crystal  symmetry  functional  total spin moment per formula unit [μB]
Li3BeAsS  No. 129  DFT-r2SCAN  0.00
Ni3B12S8  R-3m  DFT-r2SCAN  0.00